Calculated properties

Crystal  Space group  Theory  Remark  Result
TiS₂  P6₃mc, #186  r2SCAN+rVV10  without LO-TO splitting  highest-frequency Γ mode without LO–TO splitting 400 cm⁻¹
Sn₃AgTl₂S₈  R3m, #160  r2SCAN+rVV10  -  unscreened plasma frequency 0.73 eV; root mean square (RMS) electron velocity on the Fermi surface 1.35 ×10⁵ m/s; bulk resistivity × electron mean free path 160 ×10⁻¹⁶ Ω m²; smallest principal plasma frequency 0.72 eV; maximum plasma frequency 0.74 eV; ρλ along the most favorable axis 132 ×10⁻¹⁶ Ω m²